DFT results

C49 Si2Zr
functional: LDA
unit cell volume (12 atoms): 192.2 Å³

fcc Cs
functional: r²SCAN+D3
unit cell volume: 484.5 Å³
number of atoms in the cell: 4
volume per atom: 121.1 Å³

Ni3S4 [Fd-3m]
functional: HSEsol
unit cell volume: 845.6 Å³
number of formula units Z: 8

PbS8Sn3 [R-3]
functional: OFR2
unit cell volume (hexagonal axes): 927.2 Å³
number of formula units Z: 3

GeMo2 [P-3m1]
functional: SevenNet-l3i5 (machine-learned potential)
volume of the conventional unit cell: 46.54 Å³
number of formula units Z: 1
volume per atom: 15.51 Å³

trigonal Te [P3121]
functional: PBE+D4
cell volume (3 atoms): 97.85 Å³

zinc-blende ClCu
functional: PBE+U
unit-cell volume (8 atoms): 174.6 Å³

As2S2Se [R3m]
functional: HSE06+D3
volume of the conventional unit cell (hexagonal axes, 15 atoms): 315.3 Å³

In2O3 [R3m]
functional: RPBE+D3
unit-cell volume (hexagonal axes, Z = 3): 211.7 Å³
volume per atom: 14.11 Å³

Zn3Pb [Pm-3m]
functional: RPBE
volume of the conventional unit cell: 80.77 Å³
number of atoms in the cell: 4
volume per atom: 20.19 Å³

Ca8N4Pt [F-43m]
functional: r2SCAN
unit cell volume (52 atoms): 1173 Å³
volume per atom: 22.55 Å³

OSSn [P213]
functional: optB88-vdW
cell volume: 201.7 Å³
number of atoms in the cell: 12
volume per atom: 16.81 Å³

BiF6Tl3 [Fm-3m]
functional: PBE
unit cell volume (40 atoms): 945.7 Å³
volume per atom: 23.64 Å³

BiF6K2 [P-3m1]
functional: r2SCAN
conventional cell volume (9 atoms): 147.2 Å³

Au4Ba2Sr3 [P21/c]
functional: r2SCAN
conventional cell volume: 591.5 Å³
number of formula units Z: 2
volume per atom: 32.86 Å³

Au4Bi10Pd [R-3m]
functional: r²SCAN+rVV10
conventional cell volume (hexagonal axes, Z = 3): 1255 Å³

Ruddlesden-Popper Ba2O4Zr [I4/mmm]
functional: OFR2
unit cell volume: 232.7 Å³
number of atoms in the cell: 14
volume per atom: 16.62 Å³

AsW [I41md]
functional: LDA
unit cell volume (8 atoms): 125.7 Å³
volume per atom: 15.71 Å³

tetragonal GeO2
functional: PBEsol, at 300 K with vibrations, on the crystal relaxed again in that
volume of the conventional unit cell: 57.12 Å³
number of formula units Z: 2

Sr2AgGaO4 [P4/mmm]
functional: PET-OMAD-S (machine-learned potential)
unit cell volume (Z = 1): 120.3 Å³

Pb(OH)Cl [C2/m]
functional: r²SCAN+rVV10
unit cell volume (Z = 4): 276.6 Å³

IrO2 [I41/amd]
functional: r2SCAN
volume of the unit cell (24 atoms): 330.0 Å³

Ga6SSe5 [P3m1]
functional: r²SCAN+D3(BJ)
unit-cell volume (12 atoms): 287.3 Å³

BrHOSr [C2/m]
functional: MACE-MPA-0+D3(BJ) (machine-learned potential)
cell volume V (Z = 4): 329.4 Å³